Calculated properties

DFT-r2SCAN predicts that Al₃Ga₂Zn (P-1, #2) has a C11 of 104 GPa, a C12 of 62.5 GPa, a C13 of 66.3 GPa, a C22 of 105 GPa, a C23 of 68.7 GPa and a C33 of 100 GPa.

DFT-r2SCAN gives CDy₃Sn (Pm-3m, #221) a C11 of 198 GPa, a C12 of 35.3 GPa and a C44 of 61.1 GPa.

DFT-r2SCAN predicts that ordered TiFeRhIn₀.₅Al₀.₅ (P-4m2, #115) has a C11 of 275 GPa, a C12 of 64.8 GPa, a C13 of 131 GPa, a C33 of 227 GPa, a C44 of 94.2 GPa and a C66 of 42.3 GPa.

r²SCAN+rVV10 predicts that Ca2TeS (R-3m) has a C11 of 92.8 GPa, a C12 of 26.3 GPa, a C13 of 32.6 GPa, a C33 of 87.0 GPa, a C44 of 41.7 GPa and a C14 of 8.4 GPa.